Computed values

When BaCaN in P3m1 is calculated with r²SCAN+rVV10, the average Bader charge of Ba is 1.03 e, the average Bader charge of Ca is 0.91 e and the average Bader charge of N is -1.94 e. When ZrTiTa₂ in F-43m is calculated with DFT (r2SCAN), the average Bader charge of Zr is 0.84 e, the average Bader charge of Ti is 0.85 e and the average Bader charge of Ta is -0.84 e. We ran DFT (r2SCAN) on Ni₇Ir₃Si₄ in C2/m and found that its average Bader charge of Ni is -0.13 e, its average Bader charge of Ir is -0.74 e and its average Bader charge of Si is 0.78 e. When ScZr₃ in Pmmn is calculated with DFT (r2SCAN), the average Bader charge of Sc is 1.18 e and the average Bader charge of Zr is -0.39 e. We ran DFT (r2SCAN) on Sc₂NbRu₃ in Cmmm and found that its average Bader charge of Sc is 1.52 e, its average Bader charge of Nb is 1.19 e and its average Bader charge of Ru is -1.41 e. When KGaI2 in Cm is calculated with r²SCAN+rVV10, the average Bader charge of K is 0.82 e, the average Bader charge of Ga is 0.55 e and the average Bader charge of I is -0.68 e. When Y₂ZrRhPt₂Zn₃ in Amm2 is calculated with DFT (r2SCAN), the average Bader charge of Y is 1.73 e, the average Bader charge of Zr is 1.72 e, the average Bader charge of Rh is -1.32 e, the average Bader charge of Pt is -1.88 e and the average Bader charge of Zn is -0.03 e. We ran r²SCAN+rVV10 on CdAl₄S₇ in Pmn2₁ and found that its average Bader charge of Cd is 0.94 e, its average Bader charge of Al is 2.35 e and its average Bader charge of S is -1.48 e. We ran r²SCAN+rVV10 on C17H11Cl2N3Zn in P-1 and found that its average Bader charge of Zn is 1.19 e, its average Bader charge of C is 0.18 e, its average Bader charge of N is -1.32 e, its average Bader charge of H is 0.10 e and its average Bader charge of Cl is -0.68 e. We ran DFT (r2SCAN) on HfZr₂Ni in Cmcm and found that its average Bader charge of Hf is 0.64 e, its average Bader charge of Zr is 0.60 e and its average Bader charge of Ni is -1.84 e. When TlHoS2 in R-3m is calculated with r²SCAN+rVV10, the average Bader charge of Tl is 0.62 e, the average Bader charge of Ho is 1.95 e and the average Bader charge of S is -1.28 e. We ran DFT (r2SCAN) on Sc₄MgCuGa₂ in R-3m and found that its average Bader charge of Sc is 1.36 e, its average Bader charge of Mg is 1.20 e, its average Bader charge of Cu is -1.61 e and its average Bader charge of Ga is -2.52 e. We ran DFT (r2SCAN) on Ag₂O(SO₄) in C2/m and found that its average Bader charge of Ag is 1.06 e, its average Bader charge of S is 4.04 e and its average Bader charge of O is -1.23 e. When NiSb₂ (nickel diantimonide) in Pnnm is calculated with DFT (r2SCAN), the average Bader charge of Ni is -0.30 e and the average Bader charge of Sb is 0.15 e. When GeP in P-3m1 is calculated with r²SCAN+rVV10, the average Bader charge of Ge is 0.47 e and the average Bader charge of P is -0.47 e. We ran DFT (r2SCAN) on La2YPd2AgIn3 in Amm2 and found that its average Bader charge of La is 1.43 e, its average Bader charge of Y is 1.67 e, its average Bader charge of Pd is -1.37 e, its average Bader charge of Ag is -0.83 e and its average Bader charge of In is -0.32 e. When TlAgCu₂Br₄ in I222 is calculated with r²SCAN+rVV10, the average Bader charge of Tl is 0.70 e, the average Bader charge of Ag is 0.49 e, the average Bader charge of Cu is 0.46 e and the average Bader charge of Br is -0.53 e. We ran DFT (r2SCAN) on La2Cu2Ag in Cmmm and found that its average Bader charge of La is 1.34 e, its average Bader charge of Cu is -0.79 e and its average Bader charge of Ag is -1.09 e. When C11H10O2 in P-1 is calculated with r²SCAN+rVV10, the average Bader charge of C is 0.17 e, the average Bader charge of H is 0.06 e and the average Bader charge of O is -1.21 e. When LaCuAgIn in F-43m is calculated with DFT (r2SCAN), the average Bader charge of La is 1.39 e, the average Bader charge of Cu is -0.55 e, the average Bader charge of Ag is -0.66 e and the average Bader charge of In is -0.19 e. We ran DFT (r2SCAN) on Nb₄C₃ in R3m and found that its average Bader charge of Nb is 1.37 e and its average Bader charge of C is -1.83 e. We ran DFT (r2SCAN) on PdPtGe₂ in P-3m1 and found that its average Bader charge of Pd is -0.30 e, its average Bader charge of Pt is -0.75 e and its average Bader charge of Ge is 0.53 e. We ran DFT (r2SCAN) on Ag₂AlAsS₄ in P1 and found that its average Bader charge of Ag is 0.44 e, its average Bader charge of Al is 2.32 e, its average Bader charge of As is 0.90 e and its average Bader charge of S is -1.02 e. When Sr₃BiN in Pm-3m is calculated with r²SCAN+rVV10, the average Bader charge of Sr is 1.36 e, the average Bader charge of Bi is -2.04 e and the average Bader charge of N is -2.04 e. When KCuCm₂Se₄ in Cmcm is calculated with r²SCAN+rVV10, the average Bader charge of K is 0.82 e, the average Bader charge of Cu is 0.33 e, the average Bader charge of Cm is 1.75 e and the average Bader charge of Se is -1.16 e. We ran DFT (r2SCAN) on Nb₃MoGa in Imma and found that its average Bader charge of Nb is 0.42 e, its average Bader charge of Mo is -0.51 e and its average Bader charge of Ga is -0.75 e. We ran DFT (r2SCAN) on Ba₃Lu₂IrO₉ in P-3m1 and found that its average Bader charge of Ba is 1.59 e, its average Bader charge of Lu is 2.16 e, its average Bader charge of Ir is 2.27 e and its average Bader charge of O is -1.26 e. We ran DFT (r2SCAN) on SrPd9Pt3 in C2/m and found that its average Bader charge of Sr is 1.46 e, its average Bader charge of Pd is -0.05 e and its average Bader charge of Pt is -0.32 e. When PtZnIn₄ in P4/mmm is calculated with DFT (r2SCAN), the average Bader charge of Pt is -1.31 e, the average Bader charge of Zn is -0.35 e and the average Bader charge of In is 0.41 e. We ran r²SCAN+rVV10 on PdSBr3 in C2/c and found that its average Bader charge of Pd is 0.63 e, its average Bader charge of S is 0.06 e and its average Bader charge of Br is -0.23 e. We ran DFT (r2SCAN) on La2ScNi3Ge4 in P-4m2 and found that its average Bader charge of La is 1.52 e, its average Bader charge of Sc is 1.51 e, its average Bader charge of Ni is -0.51 e and its average Bader charge of Ge is -0.75 e. We ran r²SCAN+U on Li₂BiPuO₆ in R-3 and found that its average Bader charge of Li is 0.90 e, its average Bader charge of Bi is 2.10 e, its average Bader charge of Pu is 2.75 e and its average Bader charge of O is -1.11 e.